- CoNi₂Pt [P2/m, #10]: SevenNet-l3i5 (machine-learned potential) cell volume V (4 atoms) 48.98 Å³
- Ni₆AlSi [P4/mmm, #123]: r2SCAN unit-cell volume (8 atoms) 85.36 Å³
- Sr₃Ag₃Ga₈ [Immm, #71]: r2SCAN conventional cell volume 584.9 Å³, number of formula units Z 2, volume per atom 20.89 Å³
- KCaRu₂O₈ [P3̄m1, #164]: r2SCAN unit cell volume (12 atoms) 224.0 Å³
- La₂AsSe [P4/mmm, #123]: r²SCAN+D3(BJ) unit-cell volume (4 atoms) 114.5 Å³
- LiMnRuBr₆ [P312, #149]: r²SCAN+U+rVV10 conventional cell volume 229.6 Å³, number of atoms in the cell 9
- 15R-silicon carbide [R3m, #160]: PET-OMat-S (machine-learned potential) unit cell volume (hexagonal axes) 314.6 Å³, number of formula units Z 15, volume per atom 10.49 Å³
- Li₂CdSiSe₂Te₂ [C2, #5]: r2SCAN volume of the conventional unit cell (16 atoms) 432.4 Å³, volume per atom 27.03 Å³
- titanium dicarbide [P6/mmm, #191]: r2SCAN conventional cell volume (Z = 1) 23.61 Å³
- MoTiCN [P2/m, #10]: HISS cell volume 77.14 Å³, number of atoms in the cell 8, volume per atom 9.643 Å³
- wolframite-type ScTaO4 [P2/c]: r2SCAN unit cell volume 140.7 Å³, number of formula units Z 2
- ScAuGa [P6̄m2, #187]: PBEsol unit-cell volume 53.68 Å³, number of atoms in the cell 3
- RbHgF [P4/nmm, #129]: PBEsol volume of the unit cell 151.3 Å³, number of atoms in the cell 6
- Ni₄Al₂Si₅Ge [P1, #1]: HSE06 unit cell volume 156.7 Å³, number of atoms in the cell 12
- Ca₃Ir₄Sb₄ [I4̄3m, #217]: r2SCAN conventional cell volume (Z = 2) 515.7 Å³
- In4Al2PAs5 [P3m1]: LDA unit cell volume 304.0 Å³, number of atoms in the cell 12